{"formula": "Tl3SbS3", "sg": "R3m, #160", "xc": "r²SCAN with spin-orbit coupling", "conduction-band-edge spin splitting calculated with r²SCAN [meV]": 496, "VBM spin splitting (r2SCAN) [meV]": 0.000, "Rashba spin-orbit coupling strength at the top of the valence band in r2SCAN [eV Å]": 0.02, "ΔE_valley (VBM, r2SCAN) [meV]": 0.000}